DFT results

Calculations on Al6N2P3As (P3m1, no. 156) with PBEsol yield a cell volume V (12 atoms) of 206.4 Å³ and a volume per atom of 17.20 Å³.

Calculations on V3ZrS8 (R-3m, no. 166) with r2SCAN+D3(BJ) yield a volume of the unit cell (hexagonal axes) of 691.2 Å³, a number of formula units Z of 3 and a volume per atom of 19.20 Å³.

Calculations on Li2PtAl (F-43m, no. 216) with optB88-vdW yield a cell volume of 222.6 Å³ and a number of atoms in the cell of 16.

With r²SCAN, we obtain for Ta6C2N (P312, no. 149) a unit-cell volume (Z = 1) of 122.4 Å³.

With r2SCAN+U, we obtain for Ni5MnO4(BO3)2 (Pnma, no. 62) a unit-cell volume (72 atoms) of 663.1 Å³ and a volume per atom of 9.210 Å³.

Calculations on CaPbMn2O6 (Pmc21) with r2SCAN+U yield a cell volume V of 220.8 Å³ and a number of atoms in the cell of 20.

With r²SCAN, we obtain for Y2NiAuC (P4/mmm) a unit cell volume (5 atoms) of 91.13 Å³.

Calculations on WMoSi4 (Cmme) with PBEsol yield a cell volume V of 319.2 Å³, a number of atoms in the cell of 24 and a volume per atom of 13.30 Å³.